First-principles data

| Formula | Space group | Method | Result |
|---|---|---|---|
| hexagonal HgSnN2 | P-6m2 | vdW-DF | unit cell volume (4 atoms) 77.40 Å³ |
| orthorhombic MgZnNa4Si2Se8 | Amm2 | r²SCAN | unit-cell volume 852.4 Å³; number of atoms in the cell 32 |